Computed values

r²SCAN+SOC predicts that TaW2MnB4 [Pmm2] has a magnetic hardness parameter of 2.38, a bound on the energy product of 31 kJ/m³ and a spin magnetisation of 0.39 T.
r²SCAN+SOC predicts that Co<sub>7</sub>B<sub>3</sub> [P6<sub>3</sub>mc] has a magnetic hardness parameter of 0.43, a bound on the energy product of 283 kJ/m³ and a spin magnetisation of 1.23 T.